{"formula": "monoclinic Cs₂(NO₃)Cl", "sg": "Cm", "xc": "r²SCAN", "net magnetic moment μ [μB/atom]": 0.00}
{"formula": "CrSe2", "sg": "P63/mmc", "case": "+2% biaxial strain in the (0001) plane, other dimensions held", "xc": "r²SCAN+rVV10", "strain energy [meV/atom]": 9.976, "average in-plane stress (σxx + σyy)/2 (tensile > 0) [GPa]": 4.091}